{"compound": "SrPtCuAs2", "space_group": "P4/nmm", "method": "r2SCAN", "partial DOS of Sr 4d states at EF per eV and Sr atom": 0.14, "partial DOS of Pt 5d states at EF per eV and Pt atom": 0.25, "partial DOS of Cu 3d states at EF per eV and Cu atom": 0.11, "partial DOS of As 4s states at EF per eV and As atom": 0.023, "partial DOS of As 4p states at EF per eV and As atom": 0.31}
{"compound": "MgRh₂Si", "space_group": "Fm3̄m, no. 225", "method": "r2SCAN", "partial DOS of Rh 4d states at EF per eV and Rh atom": 0.31, "partial DOS of Si 3p states at EF per eV and Si atom": 0.22}